Computed values

Compound	Symmetry	System	Theory	Result
orthorhombic VCrB4	Immm	-	r2SCAN	bare Drude plasma energy 3.82 eV; smallest eigenvalue of the unscreened plasma frequency tensor 3.39 eV; lowest-energy plasmon 11.25 eV; solar absorptance of an opaque sample 42 %; luminous transmittance T_lum for a 10 nm thin film 23 %; hyperbolic bandwidth 0.00 eV
4H-SiC(000-1) with an YNi overlayer	-	-	r2SCAN	γ_int 1.03 J/m²
monoclinic Cu2CdSiSeS3	Cm	V_S defect, under growth conditions most conducive to the defect, on the 2a site at (0.89, 0, 0.74)	r2SCAN with HSE06 band edges	formation energy ΔEf with the Fermi level at the center of the bandgap 1.70 eV
cubic ScIrCoGe	F-43m	-	v2-sregTM	magnetization M 0.26 μB/atom
cubic perovskite barium bismuth oxide	-	(110) surface, top layer a half layer of O, then BaBiO	r2SCAN	electron work function 4.57 eV
C18H22CuN4O8	P-1	-	r2SCAN+rVV10	E_hull 170 meV per atom; cohesive energy of the solid 4.85 eV per atom; D_calc 1.78 g/cm3
rhombohedral Nb4Rh	R-3m	-	r2SCAN	CIE 1976 lightness 86; CIE a* -1; CIELAB b* (+ yellow, − blue) 5; CIELAB chroma C* 5
Sc4RhCu2Al	R-3m	-	r2SCAN	mean Bader atomic volume of scandium 11.5 Å3; mean Bader atomic volume of rhodium 28.0 Å3; mean Bader atomic volume of copper 21.3 Å3; mean Bader atomic volume of aluminum 23.8 Å3